DFT results

According to r2SCAN, the dilute limit of Ca doping in orthorhombic NiGe2 (No. 64) (remark: it replaces Ge) has a heat of solution at saturation of 1.11 eV and a change of volume of 9.4 Å³ per solute atom.
At the r2SCAN+rVV10 level, a tetragonal BaTe2(101)/hexagonal MnTe(10-10) junction shows a work of separation of 0.61 J/m², a shortest distance across of 2.78 Å and an interface dipole of -0.89 eV.
At the r2SCAN level, tetragonal Ti4Co5In (No. 123) shows an electrons per atom (filled shells, Ti 3d) of 2.9, a band centre from the Fermi level (filled shells, Ti 3d) of -2.34 eV, an electrons per atom (filled shells, Co 3d) of 7.8, a band centre from the Fermi level (filled shells, Co 3d) of -2.44 eV, an electrons per atom (filled shells, In 5s) of 1.1 and a band centre from the Fermi level (filled shells, In 5s) of -6.60 eV.
At the r2SCAN level, orthorhombic Sc2Pd8P (No. 71) shows a mean interband ε2 from 800 to 2500 nm of 28.
According to PBEsol, orthorhombic MgZn2O3 (No. 71) has a lowest optical phonon at the zone centre (negative if imaginary) of 137.4 cm⁻¹, a mean lattice thermal conductivity at 300 K of 10.88 W/(m K) and a mean lattice thermal conductivity at 300 K with a single isotope of each element of 11.02 W/(m K).
At the WC level, orthorhombic VFeAs2 (No. 26) (uudd state) shows a density of states within about 0.4 eV of the Fermi level of 0.873 states/eV per atom, a largest spin moment on one atom of 1.157 μB and an energy relative to the parallel start of 20.53 meV per Fe atom.
At the r2SCAN+rVV10 shifted to the HSE06 gap level, triclinic C10H8CdClN3S (No. 2) shows an onset of direct absorption at 1 per μm of 3.61 eV, a calculated onset above band gap of 0.12 eV, an onset of direct absorption at 10 per μm of 3.98 eV, a direct absorption at 589 nm of 0.00 per μm and an efficiency of an ideal solar cell 0.5 μm thick by direct absorption of 0.8 %.
According to r2SCAN+rVV10, CdH2SCl2 (Cmc21) has a mean electron mass of 0.45 m_e.
According to r2SCAN, from the optical spectrum, hexagonal Re6RuOs (No. 187) (wavelength: 633, thickness: 10) has a plasma energy of the free electrons of 6.56 eV.
At the r2SCAN level, orthorhombic V5Ru6Rh (No. 71) shows a net moment of 0.0 μB/atom.
According to r2SCAN, half-Heusler TaRhSn(331) surface (terminated by a half-occupied layer of Ta over Sn, from the bulk band edges) has a surface electron affinity of 3.5 eV.
At the r2SCAN+rVV10 level, a monoclinic ZrSe3(001)/orthorhombic Ag2BaSnSe4(100) junction shows a work of separation of 0.20 J/m², a shortest distance across of 3.54 Å and an interface dipole of -0.01 eV.
According to r2SCAN+rVV10, a fcc Pt(110)/B2 HoRh(110) junction, fit 2 has a work of separation of 4.49 J/m², a shortest distance across of 2.70 Å and a contact potential of 1.72 eV.
As measured, K2SrP4O12 (I-4) has a density of 2.838 g/cm³ (tetragonal, X-ray diffraction). According to r2SCAN, tetragonal K2SrP4O12 (No. 82) has an energy above hull of 0.0 meV/atom, a cohesive energy of 5.29 eV/atom and a density of 2.84 g/cm³.
At the r2SCAN+rVV10 level, monoclinic K2TlCeS4 (No. 10) shows an electrons per atom (filled shells, Ce 4f) of 1.1, a band centre from the Fermi level (filled shells, Ce 4f) of -0.64 eV, an electrons per atom (filled shells, S 3p) of 4.8 and a band centre from the Fermi level (filled shells, S 3p) of -2.53 eV.
At the r2SCAN level, rhombohedral Ni9Pt7(0001) surface (No. 166) shows a surface energy of 1.6 J/m2.
According to revPBE0, monoclinic KNaNb2O6 (No. 8) has a calculated smallest direct gap of 4.146 eV.
At the r2SCAN+rVV10 level, monoclinic Ca2AgAuSb2 (No. 6) shows a states at the Fermi level of 0.010 per eV per atom.
According to HSE06, a vacant Zn site adjacent to Hf incorporated on the In sublattice in monoclinic InGaZnO4 (No. 10) (ordered alloy) (remark: the host may rearrange around Hf_In–v_Zn(+1)) has a metastable transition level above valence band (+1/0) of 0.86 eV and a metastable transition level below conduction band (+1/0) of 2.12 eV.
According to r2SCAN+rVV10, KBeSnCl5 (C2/c) has a band centre from the valence band top (filled shells, Cl 3p) of -2.91 eV.
At the HSE06 level, monoclinic Cs3Ru2As3 (No. 11) shows a calculated band gap of 0.0 eV.
At the r2SCAN level, Sr2Ti2As2OF2 (I4/mmm) shows an energy of formation of -2.6 eV/atom.
At the PBEsol level, hexagonal ZrPtGa (No. 194) (uniaxial [11-20] strain of +1.5%) (remark: without LO-TO splitting) shows a top optical phonon of 263 cm-1.
At the r2SCAN level, rhombohedral VMn5Si2 (No. 166) shows an elastic constant (C11) of 428 GPa, an elastic constant (C12) of 149 GPa, an elastic constant (C13) of 112 GPa, an elastic constant (C33) of 447 GPa, an elastic constant (C44) of 111 GPa and an elastic constant (C14) of -33.2 GPa.